{"compound": "NiAg6Cl12", "space_group": "R-3", "method": "r2SCAN+U+rVV10", "volume magnetization μ0M [T]": 0.047, "degree of spin polarisation at the Fermi energy [%]": 34}
{"compound": "AmKSiSe4", "space_group": "P21", "method": "r2SCAN+rVV10", "volume magnetization μ0M [T]": 0.35}